According to r²SCAN, the 119Sn Mössbauer spectrum of CaIn2GaSn (Cmcm) has a chemical isomer shift of tin relative to SnO2 or CaSnO3 of 2.38 mm/s, a Sn Mössbauer ΔE_Q of -1.23 mm/s, a principal component of the electric field gradient at the tin site of 13.8 ×10²¹ V/m² and an electric field gradient asymmetry η at the tin nucleus of 0.71.

At the r2SCAN+rVV10 level, the 119Sn Mössbauer parameters of ZrSnSe4 (zirconium tin selenide) (Pmn2_1) shows a chemical isomer shift of tin relative to SnO2 or CaSnO3 of 1.45 mm/s, a Sn Mössbauer ΔE_Q of -0.50 mm/s, a principal component of the electric field gradient at the tin site of 6.06 ×10²¹ V/m² and an electric field gradient asymmetry η at the tin nucleus of 0.14.

At the r²SCAN level, the 119Sn Mössbauer spectrum of BaFeSn2F8 (P-1) shows a chemical isomer shift of tin relative to SnO2 or CaSnO3 of 3.36 mm/s, a Sn Mössbauer ΔE_Q of 1.72 mm/s, a principal component of the electric field gradient at the tin site of -20.6 ×10²¹ V/m² and an electric field gradient asymmetry η at the tin nucleus of 0.23.

At the r²SCAN level, the 119Sn Mössbauer parameters of intermetallic YPd14Sn (P4/mmm) shows a chemical isomer shift of tin relative to SnO2 or CaSnO3 of 1.41 mm/s, a Sn Mössbauer ΔE_Q of 0.13 mm/s, a principal component of the electric field gradient at the tin site of -1.58 ×10²¹ V/m² and an electric field gradient asymmetry η at the tin nucleus of 0.00.

According to r2SCAN+rVV10, the 119Sn Mössbauer parameters of Ba4SnTe5 (barium tin telluride) (I4) has a chemical isomer shift of tin relative to SnO2 or CaSnO3 of 3.67 mm/s, a Sn Mössbauer ΔE_Q of 0.90 mm/s, a principal component of the electric field gradient at the tin site of -10.8 ×10²¹ V/m² and an electric field gradient asymmetry η at the tin nucleus of 0.00.

According to r2SCAN+rVV10, the 119Sn Mössbauer spectrum of Sn2Se3 (R-3c) has a chemical isomer shift of tin relative to SnO2 or CaSnO3 of 2.69 mm/s, a Sn Mössbauer ΔE_Q of -0.11 mm/s, a principal component of the electric field gradient at the tin site of 1.35 ×10²¹ V/m² and an electric field gradient asymmetry η at the tin nucleus of 0.00.

According to r²SCAN, the 119Sn Mössbauer spectrum of GdCuSnSe3 (Cmcm) has a chemical isomer shift of tin relative to SnO2 or CaSnO3 of 3.96 mm/s, a Sn Mössbauer ΔE_Q of 0.33 mm/s, a principal component of the electric field gradient at the tin site of -3.94 ×10²¹ V/m² and an electric field gradient asymmetry η at the tin nucleus of 0.09.

According to r²SCAN, the 119Sn Mössbauer parameters of intermetallic MgPdSn (F-43m) has a chemical isomer shift of tin relative to SnO2 or CaSnO3 of 1.85 mm/s and a Sn Mössbauer ΔE_Q of 0.00 mm/s.

At the r2SCAN+rVV10 level, the 119Sn Mössbauer parameters of In6SnI8 (indium tin iodide) (R-3) shows a chemical isomer shift of tin relative to SnO2 or CaSnO3 of 3.98 mm/s, a Sn Mössbauer ΔE_Q of -0.09 mm/s, a principal component of the electric field gradient at the tin site of 1.08 ×10²¹ V/m² and an electric field gradient asymmetry η at the tin nucleus of 0.00.

At the r²SCAN level, the 119Sn Mössbauer parameters of intermetallic In4SnBi (Pmma) shows a chemical isomer shift of tin relative to SnO2 or CaSnO3 of 2.51 mm/s, a Sn Mössbauer ΔE_Q of 1.22 mm/s, a principal component of the electric field gradient at the tin site of -14.4 ×10²¹ V/m² and an electric field gradient asymmetry η at the tin nucleus of 0.34.

At the r2SCAN+rVV10 level, the 119Sn Mössbauer parameters of Ti4SnTe8 (titanium tin telluride) (F-43m) shows a chemical isomer shift of tin relative to SnO2 or CaSnO3 of 2.23 mm/s, a Sn Mössbauer ΔE_Q of 0.06 mm/s, a principal component of the electric field gradient at the tin site of -0.67 ×10²¹ V/m² and an electric field gradient asymmetry η at the tin nucleus of 0.00.

At the r²SCAN level, the 119Sn Mössbauer spectrum of SrPdPtSn2 (I-4m2) shows a chemical isomer shift of tin relative to SnO2 or CaSnO3 of 1.82 mm/s, a Sn Mössbauer ΔE_Q of -0.78 mm/s, a principal component of the electric field gradient at the tin site of 9.23 ×10²¹ V/m² and an electric field gradient asymmetry η at the tin nucleus of 0.32.

According to r²SCAN, the 119Sn Mössbauer spectrum of La6Zn5Sn (Cmmm) has a chemical isomer shift of tin relative to SnO2 or CaSnO3 of 1.99 mm/s, a Sn Mössbauer ΔE_Q of 0.20 mm/s, a principal component of the electric field gradient at the tin site of -2.26 ×10²¹ V/m² and an electric field gradient asymmetry η at the tin nucleus of 0.50.

At the r²SCAN level, the 119Sn Mössbauer parameters of intermetallic Sr2Au5Sn2 (C2/m) shows a chemical isomer shift of tin relative to SnO2 or CaSnO3 of 2.12 mm/s, a Sn Mössbauer ΔE_Q of -1.02 mm/s, a principal component of the electric field gradient at the tin site of 12.1 ×10²¹ V/m² and an electric field gradient asymmetry η at the tin nucleus of 0.33.

At the r²SCAN level, the 119Sn Mössbauer parameters of Pb2SnF8 (lead tin fluoride) (C2/m) shows a chemical isomer shift of tin relative to SnO2 or CaSnO3 of -0.26 mm/s, a Sn Mössbauer ΔE_Q of 0.62 mm/s, a principal component of the electric field gradient at the tin site of -7.50 ×10²¹ V/m² and an electric field gradient asymmetry η at the tin nucleus of 0.00.

According to r²SCAN, the 119Sn Mössbauer parameters of intermetallic BaCuIn2Sn (I4mm) has a chemical isomer shift of tin relative to SnO2 or CaSnO3 of 2.09 mm/s, a Sn Mössbauer ΔE_Q of 0.27 mm/s, a principal component of the electric field gradient at the tin site of -3.23 ×10²¹ V/m² and an electric field gradient asymmetry η at the tin nucleus of 0.00.

At the r²SCAN level, the 119Sn Mössbauer parameters of intermetallic Zr6RhSn2 (P-62m) shows a chemical isomer shift of tin relative to SnO2 or CaSnO3 of 1.72 mm/s, a Sn Mössbauer ΔE_Q of -1.30 mm/s, a principal component of the electric field gradient at the tin site of 15.7 ×10²¹ V/m² and an electric field gradient asymmetry η at the tin nucleus of 0.00.

According to r²SCAN, the 119Sn Mössbauer parameters of Co2CuSnGe (cobalt copper tin germanide) (Pmma) has a chemical isomer shift of tin relative to SnO2 or CaSnO3 of 1.57 mm/s, a Sn Mössbauer ΔE_Q of 1.58 mm/s, a principal component of the electric field gradient at the tin site of -18.6 ×10²¹ V/m² and an electric field gradient asymmetry η at the tin nucleus of 0.38.